r2SCAN+rVV10 predicts that CoTa2Se6 in P-1 has an elastic constant C24 of 3.6 GPa, an elastic constant C25 of 1.8 GPa, an elastic constant C26 of 1.6 GPa, an elastic constant C34 of 12.7 GPa, an elastic constant C35 of -1.7 GPa and an elastic constant C36 of -2.4 GPa. DFT (r2SCAN) gives perovskite GdO3Sc a pressure coefficient dω/dp of the highest optical phonon of 5.1 cm-1/GPa, a γ_i of the highest-frequency mode of 1.36, a minimum of −∂ln ω_i/∂ln V over modes with ω_i ≥ 50 cm-1 of 0.48 and a bulk modulus B of 176 GPa. r2SCAN+U gives CrF6Sr2 in No. 136 a J_s of 0.31 T. r2SCAN+rVV10 predicts that HgIn2S4 in Fd-3m (temperature: 300) has a LTC in the direction of easiest heat flow at 300 K from the phonon Boltzmann equation at the r2SCAN level of 1.76 W m-1 K-1, an average lattice thermal conductivity κ_L at 300 K without isotope scattering (Boltzmann transport equation, r2SCAN) of 1.77 W m-1 K-1, a τ_4ph⁻¹/τ_tot⁻¹ for heat-carrying modes (r2SCAN-BTE, T = 300 K) of 12.0 %, a cutoff MFP giving half of the total lattice thermal conductivity at 300 K by the BTE with the r2SCAN meta-GGA of 12.1 nm, a BTE-calculated LTC along the a axis at 300 K using r2SCAN of 1.76 W m-1 K-1 and a b-axis κ_l at T = 300 K obtained by solving the BTE with the r²SCAN functional of 1.76 W m-1 K-1. r2SCAN+rVV10 predicts that the orthorhombic RuAs2(101)/tetragonal Bi2OS2(001) interface has an ideal work of separation of 0.98 J/m^2 and a minimum atom–atom distance between film and substrate of 2.34 angstrom. DFT (r2SCAN) gives CrB-type AlZr an absorptive part of the interband relative permittivity at 0.5 eV of 22, an absorptive part of the interband relative permittivity at 0.75 eV of 26, an absorptive part of the interband relative permittivity at 1 eV of 21, an absorptive part of the interband relative permittivity at 1.25 eV of 18, an absorptive part of the interband relative permittivity at 1.5 eV of 18 and an absorptive part of the interband relative permittivity at 2 eV of 15. r2SCAN+rVV10 predicts that SiTe4Tl2Zn in No. 121 has a density of states effective mass for electrons of 0.61 mₑ, an effective DOS N_c (T = 300 K) of 1.2e+19 cm^-3, a ΔE to next CB of 0.79 eV, a m_h* of 0.54 mₑ, a hole DOS effective mass of 1.1 mₑ and a hole effective density of states (Nv) at 300 K of 3e+19 cm^-3. r2SCAN+U shifted to the HSE06 gap predicts that Cl5CsU in No. 15 has a long-wavelength limit of the optical refractive index n_∞ of 1.70, an ε_inf of 2.88, an index of refraction at 589 nm of 1.73, an optical birefringence (λ → ∞) of 0.058, a birefringence value (Δn) at λ = 589 nm of 0.063 and an Abbe no. of 33.